DFT results

formula, space group, case, functional, remark, result
rubidium iron ruthenium oxide (RbFeRu2O8), No. 12, -, r²SCAN, -, Néel point 388 K; T_MFA 771 K; Curie-Weiss temperature θCW -346 K; energy span of the magnon dispersion 192 meV
platinum indium selenide (PtIn2Se5), No. 164, -, r²SCAN+rVV10, -, crystallographic density Dx 7.29 g/cm^3; ΔE vs. competing phases 26 meV/atom; cohesive energy of the solid 3.68 eV/atom; DOS at EF 0.08 per eV per atom
β-Ga2O3, No. 12, defect pair of sulfur at the oxygen position and aluminum at the gallium position, r²SCAN, the host may rearrange around Al_Ga–S_O(+4), metastable (+5/+4) thermodynamic transition level above the valence band edge -0.62 eV; metastable (+4/+3) thermodynamic transition level above the valence band edge 0.73 eV
W3S2Se2Te2, No. 156, "-3% biaxial strain in the (0001) plane, other dimensions held", rev-vdW-DF2, -, ΔE vs. the undeformed cell 29.45 meV/atom; average in-plane stress (σxx + σyy)/2 (tensile > 0) -7.599 GPa
cerium cadmium aluminum sulfide (Ce3CdAlS7), No. 173, -, r²SCAN, -, S 3p electron count per atom (filled states) 4.7; normalized first moment of the occupied S 3p projected density of states about the VBM -3.08 eV
intermetallic Tb4ZrAl15, No. 166, -, r²SCAN, -, "ε″ (interband, 0.5 eV) 72; ε″ (interband, 0.75 eV) 53; ε″ (interband, 1 eV) 45; ε″ (interband, 1.25 eV) 30; ε″ (interband, 1.5 eV) 28; ε″ (interband, 2 eV) 26"
intermetallic CaPtZn2, No. 123, -, HSE06, -, lowest optical phonon frequency at Γ (imaginary shown as negative) -41.51 cm^-1
Pm-3n W(100) on P63/mmc NiSb(10-10), -, -, r²SCAN+rVV10, -, work of separation (WoS) 3.10 J/m^2; minimum distance across the interface d_min 2.59 Å; work function difference (W minus NiSb) -0.326 eV
NdLiOSe, No. 129, -, r²SCAN, 4f levels left out, calculated minimum vertical gap between the valence and conduction bands 3.21 eV
VSbI2, P-3m1, -, r²SCAN+rVV10, -, K0 20 GPa
amorphous Se0.75Ge0.16S0.09, -, -, r²SCAN+rVV10, a learned potential made the glass; its conductivities tend to be high, Cahill-Pohl minimum thermal conductivity at 300 K 0.23 W/m·K; high-temperature minimum thermal conductivity (Cahill model) 0.23 W/m·K; longitudinal acoustic (LA) sound velocity vLA 2.05 km/s; shear sound velocity 1.04 km/s
intermetallic WFe4Rh, No. 216, -, r²SCAN, -, free-carrier plasma energy without interband screening 3.19 eV; lowest volume plasmon energy Ep 9.90 eV; −Re(ε)/Im(ε) at a wavelength of 633 nm 0.02; percentage of solar radiation absorbed by an opaque slab 37 %; daylight transmittance of a 10 nm film 13 %; average imaginary part of the interband relative permittivity (800–2500 nm) 61